Computed values

orthorhombic Ca2Fe2O5 (Ima2) was studied in r2SCAN+U, where its conduction-band density-of-states effective mass equals 12 m₀, its conduction band effective density of states Nc at 300 K equals 1.1e+21 per cm³, its separation between the lowest conduction band and the next one of the same spin equals 0.00 eV, its hole mass equals 0.73 m₀, its density-of-states mass md* for holes equals 2.0 m₀ and its 300 K effective density of valence-band states NV equals 6.9e+19 per cm³.

monoclinic CaGa4O7 (C2/c) was studied in r²SCAN, where its B0 equals 114 GPa.

Within r2SCAN+rVV10, the cubic LiCl(100)/tetragonal AgTcO4(001) interface is found to have an interface separation energy of 0.589 J/m^2, a smallest cross-interface atomic separation of 2.04 Å and an interfacial dipole shift of -0.260 eV.

monoclinic LaCuSnS3 (P2_1/m) was studied in r²SCAN, where its conduction-band density-of-states effective mass equals 1.0 m₀, its conduction band effective density of states Nc at 300 K equals 2.5e+19 per cm³, its energy difference between the first and second conduction bands equals 0.24 eV, its hole mass equals 1.8 m₀, its density-of-states mass md* for holes equals 4.7 m₀ and its 300 K effective density of valence-band states NV equals 2.6e+20 per cm³.

tetragonal HfTiWPd (P4mm) was studied in HISS+SOC, where its calculated band gap equals 0.0 eV.

Within r2SCAN+U shifted to the HSE06 gap, monoclinic Sr2MnTaO6 (C2/m) is found to have a n (λ = 589 nm, E nearly ⊥ bc) of 2.03, a 589 nm refractive index along an indicatrix axis inclined at 3° to b of 2.17 and an index of refraction at 589 nm for light polarized 8° from the c-axis of 2.19.

trigonal Al5InP2As4 (P3m1) (+2% uniaxial strain along [1-100], other dimensions held) was studied in GGA-PBEsol, where its calculated band gap equals 0.7 eV.

tetragonal AgZn2InS4 (I-42m) (at 300 K) was studied in r²SCAN, where its frequency at 50% cumulative lattice thermal conductivity for 100 nm grains equals 56 cm⁻¹ and its frequency at 90% cumulative lattice thermal conductivity for 100 nm grains equals 129 cm⁻¹.

Within r²SCAN, trigonal YFePdAs2 (P3m1) is found to have a volume of 19 Å³ per atom.

tetragonal Mn2CoZn (P4mm) was studied in r²SCAN, where its DOS(EF) equals 0.35 per eV per atom.

orthorhombic La3IrPd2 (Cmmm) was studied in r²SCAN, where its reflectivity for light of wavelength 450 nm equals 49 %, its reflectivity for light of wavelength 550 nm equals 53 %, its reflectivity for light of wavelength 633 nm equals 49 % and its reflectivity for light of wavelength 650 nm equals 49 %.

When AgSbSe2 (Fm-3m) is measured, the band gap is 0.58 eV (298 K). Within HSE, tetragonal AgSbSe2 (I4_1/amd) is found to have a calculated Eg (with SOC) of 0.00 eV.

The (211) surface of TaWB2 (C2/m) was studied in r²SCAN (remark: on (211), next to Ta and W, at a higher saddle than the lowest, with the bond at 1.22 Å), where its r2SCAN saddle-point energy for N2 dissociation equals 0.62 eV.

hexagonal LaCO3F (P-62m) (+1.2% shear strain between [0001] and [11-20]) was studied in r2SCAN+D4, where its average high-frequency dielectric constant equals 3.103 and its isotropically averaged refractive index n(λ → ∞) equals 1.762.

Holes in KBaPO4 (Pnma) was studied in r2SCAN+SOC (remark: The holes are so heavy that they may hop rather than move in bands, which the calculation assumes), where its absolute Seebeck coefficient S(T = 600 K) at doping level N = 1e+18 cm⁻³ equals 829 μV/K, its absolute Seebeck coefficient S(T = 600 K) at doping level N = 1e+19 cm⁻³ equals 631 μV/K, its absolute Seebeck coefficient S(T = 600 K) at doping level N = 1e+20 cm⁻³ equals 432 μV/K and its absolute Seebeck coefficient S(T = 600 K) at doping level N = 1e+21 cm⁻³ equals 234 μV/K.

Within PBEsol+DMFT at 600 K with a fixed double counting, paramagnetic, ScCo2Sn (I4/mmm) (double counting: fixed, bands: pbesol, kelvin: 600) is found to have an Eg (DMFT, paramagnetic) of 0.0 eV, a mass renormalisation factor within DMFT of 1.94, a Sommerfeld parameter γ per f.u. in dynamical mean-field theory (DMFT) of 31.7 mJ/(mol K²), a maximum persistent local magnetic moment along one axis in the paramagnetic state (DMFT) of 0.49 Bohr magnetons and a largest single-axis instantaneous local moment from dynamical mean-field theory of 1.44 Bohr magnetons.